Simulation summary

Crystal  Symmetry  Theory  Result
Zn₂Au₆Mg  No. 164  DFT-r2SCAN  Mg–Au nearest-neighbor distance 2.67 Å; Au–Zn nearest-neighbor distance 2.73 Å
Sn₄Au₃CuLa₂  No. 115  DFT-r2SCAN  Au–Sn nearest-neighbor distance 2.65 Å; Cu–Sn nearest-neighbor distance 2.69 Å; La–Sn nearest-neighbor distance 3.47 Å
Ir₄WV₃  No. 47  DFT-r2SCAN  V–Ir nearest-neighbor distance 2.67 Å; W–Ir nearest-neighbor distance 2.69 Å
La2MgIr2Al  Ibam  DFT-r2SCAN  Ir–Al nearest-neighbor distance 2.62 Å; Mg–Ir nearest-neighbor distance 2.75 Å; La–Ir nearest-neighbor distance 2.97 Å
AlZn₄La₅  No. 123  DFT-r2SCAN  La–Zn nearest-neighbor distance 3.24 Å; La–Al nearest-neighbor distance 3.30 Å
RuSrAs₂  No. 129  DFT-r2SCAN  Ru–As nearest-neighbor distance 2.42 Å; smallest arsenic–arsenic separation d_min 2.88 Å; Sr–As nearest-neighbor distance 3.20 Å
AmSF  No. 129  DFT-r2SCAN  Am–F nearest-neighbor distance 2.52 Å; Am–S nearest-neighbor distance 2.89 Å
PuCa₂BaCl₈  No. 10  r2SCAN+rVV10  Ca–Cl nearest-neighbor distance 2.70 Å; Pu–Cl nearest-neighbor distance 2.83 Å; Ba–Cl nearest-neighbor distance 3.02 Å
AmRhSr₃O₆  No. 167  DFT-r2SCAN  Rh–O nearest-neighbor distance 2.09 Å; Am–O nearest-neighbor distance 2.35 Å; Sr–O nearest-neighbor distance 2.56 Å
Al₂Au₃Y  No. 65  DFT-r2SCAN  Au–Al nearest-neighbor distance 2.66 Å; Y–Au nearest-neighbor distance 3.02 Å
PtCoLa₂O₆  No. 148  r2SCAN+U  Pt–O nearest-neighbor distance 2.02 Å; Co–O nearest-neighbor distance 2.06 Å; La–O nearest-neighbor distance 2.38 Å
MoVNbTa  No. 216  DFT-r2SCAN  Nb–V nearest-neighbor distance 2.78 Å; Ta–Mo nearest-neighbor distance 2.78 Å; Ta–V nearest-neighbor distance 2.78 Å
PdNbTi₂  No. 123  DFT-r2SCAN  Ti–Nb nearest-neighbor distance 2.76 Å; Ti–Pd nearest-neighbor distance 2.76 Å
Mo₉W₃Ge₄  No. 6  DFT-r2SCAN  smallest molybdenum–molybdenum separation d_min 2.46 Å; W–Mo nearest-neighbor distance 2.47 Å; Mo–Ge nearest-neighbor distance 2.75 Å
C₁₆H₁₂F₃NO₄  No. 2  r2SCAN+rVV10  H–O nearest-neighbor distance 1.02 Å; H–N nearest-neighbor distance 1.05 Å; C–H nearest-neighbor distance 1.08 Å; C–O nearest-neighbor distance 1.22 Å; C–F nearest-neighbor distance 1.34 Å; smallest carbon–carbon separation d_min 1.35 Å
PdCa₂Ge₃  No. 191  DFT-r2SCAN  smallest germanium–germanium separation d_min 2.45 Å; Pd–Ge nearest-neighbor distance 2.45 Å; Ca–Ge nearest-neighbor distance 3.23 Å; Ca–Pd nearest-neighbor distance 3.23 Å
PtSrSi  No. 198  DFT-r2SCAN  Pt–Si nearest-neighbor distance 2.35 Å; Sr–Pt nearest-neighbor distance 3.16 Å
V₂NbSb  No. 40  DFT-r2SCAN  Nb–V nearest-neighbor distance 2.52 Å; smallest vanadium–vanadium separation d_min 2.52 Å; V–Sb nearest-neighbor distance 2.77 Å
C₄H₈BF₄LiO  No. 14  r2SCAN+rVV10  H–C nearest-neighbor distance 1.09 Å; B–F nearest-neighbor distance 1.37 Å; C–O nearest-neighbor distance 1.44 Å; Li–F nearest-neighbor distance 1.84 Å